intermetallic PtTi7 [No. 225] / GFN1-xTB (tight binding) / cell volume 565.1 Å³ / number of formula units Z 4
intermetallic In3GaBi4 [No. 215] / r2SCAN+rVV10 / unit cell volume 258.7 Å³ / number of formula units Z 1 / volume per atom 32.34 Å³
Gd3RbNa2S6 (gadolinium rubidium sodium sulfide) [No. 12] / SevenNet-l3i5 (machine-learned potential) / cell volume V 613.9 Å³ / number of formula units Z 2 / volume per atom 25.58 Å³
intermetallic AgLi [No. 141] / DFT-LDA / unit cell volume 118.5 Å³ / number of atoms in the cell 8 / volume per atom 14.81 Å³
Cr [Im-3m] / DFT-LDA / conventional cell volume 21.59 Å³ / number of atoms in the cell 2
VCo [P21/m] / HSE / volume of the conventional unit cell 45.23 Å³ / number of atoms in the cell 4
AsIn3Se6 [No. 2] / r2SCAN+rVV10 / unit cell volume (Z = 2) 545.6 Å³
1T-TiSe2 [P-3m1] / r2SCAN+rVV10 / volume of the conventional unit cell 66.15 Å³ / number of formula units Z 1
CdGa4Sb4Se [No. 160] / rev-vdW-DF2 / unit-cell volume (hexagonal axes) 882.6 Å³ / number of atoms in the cell 30 / volume per atom 29.42 Å³
TaFe2As3 (tantalum iron arsenide) [No. 31] / r2SCAN+rVV10 / conventional cell volume (72 atoms) 1084 Å³ / volume per atom 15.05 Å³
intermetallic Y2Ir6Al [No. 12] / MACE-MPA-0 (machine-learned potential) / volume of the conventional unit cell (Z = 2) 320.2 Å³ / volume per atom 17.79 Å³
NaBeP (sodium beryllium phosphide) [No. 129] / vdW-DF3-opt1 / cell volume 93.23 Å³ / number of formula units Z 2
β′-AgZn / vdW-DF / volume of the conventional unit cell 34.41 Å³ / number of formula units Z 1 / volume per atom 17.20 Å³
fcc Ca [Fm-3m] / DFT-LDA / conventional cell volume (4 atoms) 150.5 Å³
AlCdGaS2SeTe [No. 1] / HISS / conventional cell volume (Z = 1) 180.6 Å³ / volume per atom 25.80 Å³
EuOF [P4/nmm] / r²SCAN / unit cell volume (6 atoms) 85.26 Å³
ordered WNbTe2.5Se1.5 [No. 6] / r2SCAN+rVV10 / unit cell volume 295.0 Å³ / number of atoms in the cell 12
Cd6S3Se2Te [No. 8] / Stillinger-Weber (force field) / cell volume 652.1 Å³ / number of formula units Z 2
wurtzite GaP [P63mc] / r²SCAN / unit cell volume (Z = 2) 81.04 Å³
Cu11Hg4Ge5Te20 [I-42m] / r²SCAN / unit cell volume (Z = 2) 2252 Å³
Sc2ZnO4 (scandium zinc oxide) [No. 160] / MACE-MPA-0 (machine-learned potential) / unit cell volume (hexagonal axes, Z = 3) 264.7 Å³
O6Pb2SbY [No. 14] / r²SCAN / cell volume V 580.4 Å³ / number of atoms in the cell 40
β-AlGaO3 [No. 12] / SevenNet-0 (machine-learned potential) / conventional cell volume (Z = 4) 203.6 Å³
PrY3H6 [R-3m] / r2SCANh / cell volume V (hexagonal axes) 429.9 Å³ / number of atoms in the cell 30
Ti3Ni3PtSb4 (titanium nickel platinum antimonide) [No. 8] / r²SCAN / unit cell volume 419.1 Å³ / number of atoms in the cell 22 / volume per atom 19.05 Å³
intermetallic MgLa3Ru [No. 221] / r2SCAN-L / cell volume V (Z = 1) 171.2 Å³
Pd3Tl [R-3m] / r²SCAN / volume of the conventional unit cell (hexagonal axes) 795.4 Å³ / number of formula units Z 12 / volume per atom 16.57 Å³
SrCaZnP2 (strontium calcium zinc phosphide) [No. 36] / r²SCAN / cell volume V 467.3 Å³ / number of formula units Z 4
RbCoZn3F9 (rubidium cobalt zinc fluoride) [No. 1] / PBE+U / unit cell volume 524.2 Å³ / number of formula units Z 2
Ag2RhBr6 (silver rhodium bromide) [No. 162] / rVV10 / conventional cell volume 244.9 Å³ / number of formula units Z 1
KSrAs [P4/nmm] / GGA-PBEsol / unit cell volume 223.1 Å³ / number of atoms in the cell 6
AsGa3P2 [No. 44] / GFN1-xTB (tight binding) / unit cell volume (Z = 2) 275.0 Å³